DFT results

OFR2 run on CrZr2NbN4 (chromium zirconium niobium nitride) (I-4m2), AFM, alternating (001) planes (remark: doubtful: it includes the strain energy of another functional's geometry) finished: E − E(FM start) = -32.65 meV per Cr atom